DFT results

Crystal; Symmetry; Theory; Result
Mo8 Ti1; C2/m; r²SCAN; single-crystal elastic constant C46 31.1 GPa
InIrO4; I41md; r²SCAN; "single-crystal elastic constant C11 393 GPa; single-crystal elastic constant C12 38.1 GPa; single-crystal elastic constant C13 154 GPa; single-crystal elastic constant C33 399 GPa; single-crystal elastic constant C44 85.3 GPa"
Al1 Ir1 Y1; Pnma; r²SCAN; "single-crystal elastic constant C44 69.9 GPa; single-crystal elastic constant C55 43.2 GPa; single-crystal elastic constant C66 28.3 GPa"
Pb3Bi2S6; C2/m; r2SCAN+rVV10; "single-crystal elastic constant C44 13.8 GPa; single-crystal elastic constant C55 24.1 GPa; single-crystal elastic constant C66 40.9 GPa; single-crystal elastic constant C15 1.0 GPa; single-crystal elastic constant C25 -1.6 GPa; single-crystal elastic constant C35 -0.8 GPa"
GaAlTe3; Cc; r2SCAN+rVV10; single-crystal elastic constant C46 -6.7 GPa
Ca1 Hf1 Ir2 Ta1; I-4m2; r²SCAN; "single-crystal elastic constant C11 207 GPa; single-crystal elastic constant C12 128 GPa; single-crystal elastic constant C13 114 GPa; single-crystal elastic constant C33 212 GPa; single-crystal elastic constant C44 39.7 GPa; single-crystal elastic constant C66 74.9 GPa"
Sc2PdCu2; I4/mmm; r²SCAN; "single-crystal elastic constant C11 156 GPa; single-crystal elastic constant C12 103 GPa; single-crystal elastic constant C13 86.7 GPa; single-crystal elastic constant C33 176 GPa; single-crystal elastic constant C44 46.8 GPa; single-crystal elastic constant C66 68.7 GPa"
Mo2 Nb2 Ti3; C2/m; r²SCAN; "single-crystal elastic constant C44 56.9 GPa; single-crystal elastic constant C55 43.6 GPa; single-crystal elastic constant C66 20.3 GPa; single-crystal elastic constant C15 -10.2 GPa; single-crystal elastic constant C25 -5.9 GPa; single-crystal elastic constant C35 14.7 GPa"
(C4H4N2)(C2I2F4); P-1; r2SCAN+rVV10; "single-crystal elastic constant C11 24.9 GPa; single-crystal elastic constant C12 13.6 GPa; single-crystal elastic constant C13 8.4 GPa; single-crystal elastic constant C22 22.1 GPa; single-crystal elastic constant C23 10.4 GPa; single-crystal elastic constant C33 18.0 GPa"
Ge1 Se6 Sn5; C2/m; r2SCAN+rVV10; "single-crystal elastic constant C44 51.9 GPa; single-crystal elastic constant C55 52.3 GPa; single-crystal elastic constant C66 34.9 GPa; single-crystal elastic constant C15 -23.7 GPa; single-crystal elastic constant C25 23.0 GPa; single-crystal elastic constant C35 -0.8 GPa"
beta-Nb2C; P-31m; r²SCAN; "single-crystal elastic constant C11 418 GPa; single-crystal elastic constant C12 176 GPa; single-crystal elastic constant C13 156 GPa; single-crystal elastic constant C33 442 GPa; single-crystal elastic constant C44 125 GPa; single-crystal elastic constant C15 -17.7 GPa"
Al3 Ge4 La2; Cmce; r²SCAN; "single-crystal elastic constant C44 58.2 GPa; single-crystal elastic constant C55 45.4 GPa; single-crystal elastic constant C66 42.5 GPa"